DFT results

CoRh2Pt (P4/mmm) | r²SCAN | Vzz at the Co nucleus: 4.35 ×10²¹ V/m² | EFG asymmetry parameter η at the Co site: 0.00 | abs(CQ) for Co: 44.2 MHz | frequency of the uppermost Co NQR line: 9.48 MHz | Vzz at the Rh nucleus: 1.15 ×10²¹ V/m²
YZrZn (#63) | r²SCAN | reflectance dip wavelength: 620 nm | reflectance at the dip: 51 %
Cu2InAlS4 (#121), F-for-S substitution, in the growth that favours it most | r2SCAN with HSE06 band edges | defect formation energy at the valence band maximum (q = +1): 0.79 eV | defect formation energy at the valence band maximum (q = 0): 1.96 eV | defect formation energy at the valence band maximum (q = -1): 3.20 eV
ScNbAl4 (#216) | MACE-MPA-0 (machine-learned potential) | wavenumber of the lowest-lying optical phonon at the Brillouin zone centre (negative if imaginary): 112.0 cm⁻¹
RhPtCu2 (#12) | r²SCAN | stiffness coefficient c46: 11.7 GPa
RbZn2I5 (#5) | GGA-PBEsol | volume: 40 Å³/atom
TaNb2CrN4 (#160) | PET-OMat-S (machine-learned potential) | K0: 266 GPa
CsRbAg2HfSe4 (#3) | r2SCAN+rVV10 shifted to the HSE06 gap | E_onset (direct absorption, α = 1/μm): 3.17 eV | computed optical absorption onset relative to Eg: 0.50 eV | E_onset (direct absorption, α = 10/μm): 3.63 eV | direct optical absorption coefficient α at λ = 589 nm: 0.00 per μm | ideal PCE at 0.5 μm absorber thickness (direct transitions only): 2.3 %
CeNi4PdH7 (F-43m) | r²SCAN | cerium site moment: 0.93 Bohr magnetons
Cu3InTiTe4 (#11) | r2SCAN+rVV10 | ΔE(VB1–VB2): 0.05 eV
TaNbWMo3 (P21/m) | r²SCAN | ρ × λ (worst axis): 10.5 ×10⁻¹⁶ Ω m²
tin replacing silicon at the sevenfold interface between CoSi2(001) and Si(001), 1.69×10¹⁴ per cm² | r²SCAN (remark: the contact is strongly strained; a lone dopant may differ; an idealized interface; this method failed its lab check) | E(Si site, interior of Si) − E(main interface site): 0.11 eV | ΔE (substituting for Si in Si atomic layer 7, with respect to the main interfacial site): 0.09 eV | E(Si site, 3rd atomic layer of Si) − E(main interface site): 0.03 eV | ΔE (substituting for Si in Si atomic layer 2, relative to the main interface site): 0.14 eV | energy with respect to the main interfacial site when replacing Si in the first atomic layer of silicon: 0.42 eV | energy of the interstitial configuration at the interface, measured from the primary interface site: 0.13 eV